Computed values

formula & method & barrier height for holes going from Hg0.5Cd0.5Se to AlSb [eV] & computed band gap E_g of Hg0.5Cd0.5Se [eV] & computed band gap E_g of AlSb [eV] \\
\hline
Hg0.5Cd0.5Se/AlSb on InAs(110) & HSE06 + SOC & -0.767 & 0.513 & 1.362 \\